{"formula": "Mg5Au4Zn", "sg": "P4/mmm", "xc": "r2SCAN meta-GGA", "Fermi-level DOS including spin-orbit effects [per eV per atom]": 0.27}
{"formula": "MgIr2Ga3", "sg": "Cmmm", "xc": "r2SCAN meta-GGA", "Fermi-level DOS including spin-orbit effects [per eV per atom]": 0.27}